Simulation summary

crystal; space group; system; theory; result
PdGa₅; I4/mcm; -; r2SCAN meta-GGA; "superconducting temperature at other mu star (0.10) 1.3 K; superconducting temperature at other mu star (0.16) 0.40 K"
BaW₂TeO₉; P2₁; Hᵢ defect, at the chemical potential limit most favorable to the defect; r2SCAN with HSE06 band edges; formation energy with Fermi level in mid gap 0.40 eV